When Cu4Au4In in Cm is calculated with PBEsol, the conventional cell volume (Z = 2) is 270.3 Å³. When YAlO3 in Imma is calculated with r²SCAN+D3(BJ), the unit cell volume (20 atoms) is 200.4 Å³ and the volume per atom is 10.02 Å³. When rock-salt ScP is calculated with PBEsol, the cell volume V is 144.4 Å³, the number of formula units Z is 4 and the volume per atom is 18.05 Å³. When IrSn2 in Fm-3m is calculated with SCAN, the volume of the conventional unit cell (12 atoms) is 249.7 Å³ and the volume per atom is 20.81 Å³. When Hf3Te2Se in R32 is calculated with M06-SX, the unit cell volume (hexagonal axes) is 389.0 Å³, the number of formula units Z is 3 and the volume per atom is 21.61 Å³. When Ga3IrSeS2 in Cm is calculated with r²SCAN+rVV10, the unit-cell volume (Z = 2) is 262.1 Å³. When SrPt2Ge in Pnma is calculated with r²SCAN, the unit cell volume is 318.2 Å³ and the number of atoms in the cell is 16. When In6N5P in Cm is calculated with PBE, the volume of the unit cell (24 atoms) is 421.9 Å³. We ran LDA on Ag in P-3m1 and found that its unit cell volume (43 atoms) is 746.9 Å³. We ran r²SCAN on SrCaAg in C2/m and found that its volume of the conventional unit cell (12 atoms) is 425.7 Å³. When C6H8N2 in P21/c is calculated with PET-MAD-S 1.6+D3(BJ) (machine-learned potential), the unit cell volume is 276.6 Å³ and the number of formula units Z is 2. When HfWRu in I4mm is calculated with r²SCAN, the volume of the conventional unit cell (6 atoms) is 99.90 Å³. We ran LDA on NbAu4 in I4/m and found that its unit cell volume (10 atoms) is 166.3 Å³. We ran GFN1-xTB (tight binding) on LiPt7 in Fm-3m and found that its volume of the conventional unit cell (Z = 4) is 499.7 Å³. When Cu2Al3AsSe4 in I-4m2 is calculated with PBEsol, the unit cell volume is 431.6 Å³ and the number of atoms in the cell is 20. When VPd2 in Immm is calculated with HSE06, the volume of the unit cell is 83.85 Å³ and the number of atoms in the cell is 6. When K2SiP2 in Ibam is calculated with LAK, the unit cell volume is 539.2 Å³, the number of atoms in the cell is 20 and the volume per atom is 26.96 Å³. When AlBNSb in P-6m2 is calculated with LDA, the volume of the unit cell is 77.32 Å³ and the number of formula units Z is 1. We ran PBE on Tl3FeF6 in R-3 and found that its unit cell volume (hexagonal axes, 30 atoms) is 582.9 Å³. When Cd5HgS6 in P3m1 is calculated with PET-MAD-S 1.6 (machine-learned potential), the unit cell volume is 305.9 Å³ and the number of atoms in the cell is 12. We ran EAM (force field) on Co3Ni in P-6m2 and found that its conventional cell volume (4 atoms) is 43.91 Å³. We ran LDA on CdMgS2 in P-6m2 and found that its cell volume is 200.6 Å³ and its number of atoms in the cell is 8. We ran PBE on HfTi3Si8 in Amm2 and found that its unit-cell volume is 358.5 Å³ and its number of formula units Z is 2. When RbNa8Ga3P6 in Pnma is calculated with r²SCAN, the unit cell volume is 1694 Å³ and the number of atoms in the cell is 72. We ran r²SCAN on ScNi2Pt in P4/mmm and found that its conventional cell volume is 54.44 Å³ and its number of formula units Z is 1. We ran r²SCAN+rVV10 on HgIn2Te in R-3m and found that its conventional cell volume (hexagonal axes, 12 atoms) is 339.6 Å³. When cubic NiP2 in Pa-3 is calculated with MACE-MPA-0 (machine-learned potential), the conventional cell volume (Z = 4) is 163.5 Å³ and the volume per atom is 13.63 Å³. When MgCu2In in Fm-3m is calculated with PBEsol, the cell volume is 246.3 Å³, the number of atoms in the cell is 16 and the volume per atom is 15.39 Å³. We ran r²SCAN on AgRhS2 in R3m and found that its unit cell volume (hexagonal axes, Z = 3) is 217.9 Å³ and its volume per atom is 18.16 Å³. When Al4PAs2Sb in Pmm2 is calculated with MACE-MPA-0 (machine-learned potential), the unit cell volume (8 atoms) is 191.9 Å³. We ran rigid-ion Morse (force field) on hexagonal Gd2O3 in P-3m1 and found that its volume of the unit cell is 74.34 Å³ and its number of atoms in the cell is 5. We ran r²SCAN on Hf3AlBiN2 in P2/m and found that its cell volume is 226.7 Å³ and its number of atoms in the cell is 14.